DFT results

compound & space group & theory & result \\
\hline
Ca2NiPt3 & R-3m & HISS & conventional cell volume (hexagonal axes) 318.4 Å³; number of atoms in the cell 18 \\
K$_{2}$Np$_{2}$S$_{5}$ & No. 64 & r²SCAN & conventional cell volume (Z = 4) 897.8 Å³ \\
InGaSe3 & Cc & r²SCAN & conventional cell volume 550.8 Å³; number of formula units Z 4 \\
CoNiSn$_{4}$ & No. 123 & GGA-PBEsol & conventional cell volume (Z = 1) 116.0 Å³ \\
Fe$_{8}$Co & No. 139 & GGA-PBEsol & conventional cell volume (18 atoms) 196.9 Å³; volume per atom 10.94 Å³ \\
Al$_{3}$B$_{3}$Sb$_{4}$As$_{2}$ & No. 156 & LDA & conventional cell volume (12 atoms) 251.9 Å³ \\
Nb$_{2}$V$_{5}$MnSiB$_{4}$ & No. 124 & r²SCAN & conventional cell volume 580.8 Å³; number of atoms in the cell 52 \\
Ga$_{4}$Se$_{3}$S & No. 156 & MACE-MPA-0+D3(BJ) (machine-learned potential) & conventional cell volume 191.5 Å³; number of formula units Z 1 \\
Li$_{4}$ZnCd$_{3}$As$_{4}$ & No. 215 & GGA-PBE & conventional cell volume 244.0 Å³; number of formula units Z 1 \\
VWAl & No. 156 & MS-PBEl & conventional cell volume (3 atoms) 44.12 Å³ \\
ZnMnF$_{4}$ & No. 109 & r2SCAN+U & conventional cell volume (Z = 4) 296.4 Å³ \\
Li$_{3}$Ag & No. 225 & r²SCAN & conventional cell volume 269.3 Å³; number of formula units Z 4 \\
CsLu$_{2}$F$_{7}$ & No. 65 & r²SCAN & conventional cell volume (20 atoms) 340.8 Å³ \\
Cr$_{4}$Al$_{3}$B$_{4}$ & No. 71 & r²SCAN & conventional cell volume (Z = 2) 215.6 Å³ \\
Hf$_{3}$Ni$_{7}$ & No. 2 & r²SCAN & conventional cell volume (20 atoms) 266.0 Å³ \\
Sc$_{4}$Ga$_{5}$Si$_{2}$ & No. 10 & r²SCAN & conventional cell volume (11 atoms) 200.3 Å³ \\
LiGe$_{2}$N$_{3}$ & No. 44 & r²SCAN & conventional cell volume (Z = 2) 131.6 Å³ \\
Tl$_{2}$AgSbCl$_{6}$ & No. 14 & r2SCAN+rVV10 & conventional cell volume (Z = 2) 552.4 Å³ \\
PbUS$_{3}$ & No. 62 & r2SCAN+rVV10 & conventional cell volume 539.2 Å³; number of atoms in the cell 20 \\
Hf2Ga3 & Cmcm & GGA-PBEsol & conventional cell volume 346.3 Å³; number of atoms in the cell 20 \\
CaCuO2 & P4/mmm & OFR2 & conventional cell volume (4 atoms) 46.19 Å³ \\
Ni3Ti-type ZrPt$_{3}$ & - & EAM (force field) & conventional cell volume 280.1 Å³; number of atoms in the cell 16 \\
Pb$_{2}$SiGeO$_{6}$ & No. 225 & HSE & conventional cell volume 427.1 Å³; number of atoms in the cell 40 \\
YCo2RuC & P4/mmm & r²SCAN & conventional cell volume (Z = 1) 64.25 Å³; volume per atom 12.85 Å³ \\
Ni$_{2}$BeSi & No. 225 & r²SCAN & conventional cell volume 156.6 Å³; number of formula units Z 4 \\
ZrTaSi$_{2}$ & No. 11 & GGA-PBEsol & conventional cell volume 128.3 Å³; number of formula units Z 2; volume per atom 16.04 Å³ \\
AgCd$_{2}$AlO$_{4}$ & No. 121 & r²SCAN & conventional cell volume 229.4 Å³; number of formula units Z 2 \\
AgAlSi$_{2}$S$_{6}$ & No. 9 & GGA-PBE & conventional cell volume 958.0 Å³; number of atoms in the cell 40 \\
MgAg$_{2}$F$_{8}$ & No. 97 & HSE & conventional cell volume 289.6 Å³; number of atoms in the cell 22 \\
Na5NCl2 & R-3m & GGA-PBEsol & conventional cell volume (hexagonal axes) 503.6 Å³; number of atoms in the cell 24 \\
SrAlBO4 & P63 & r²SCAN & conventional cell volume (14 atoms) 164.9 Å³ \\
V$_{2}$C (divanadium carbide) & No. 140 & GGA-PBEsol & conventional cell volume 115.2 Å³; number of formula units Z 4; volume per atom 9.602 Å³ \\